Simulation summary

- rock-salt ScSe (space group Fm-3m): SevenNet-0 (machine-learned potential) energy relative to the P63/mmc structure -21.28 meV/atom